Calculated properties

crystal  space group  case  theory  Hill-averaged shear modulus GH [GPa]  Young's modulus (Voigt–Reuss–Hill average) [GPa]  second-order elastic constant C11 [GPa]  second-order elastic constant C12 [GPa]  second-order elastic constant C13 [GPa]  second-order elastic constant C33 [GPa]
tetragonal Hf2Zr2CN2  I-4m2  superlattice with 1/1 periodicity  PET-MAD-S 1.6 (machine-learned potential)  138.1  331.0  390.2  72.08  81.83  394.4
tetragonal Cs2TeO4  I4/mmm  -  MACE-MPA-0 (machine-learned potential)  20.79  51.13  114.3  22.41  9.19  31.07